{"compound": "Co4F11", "space_group": "#1", "method": "r2SCAN", "unit cell volume [Å³]": 203.1, "number of formula units Z": 1}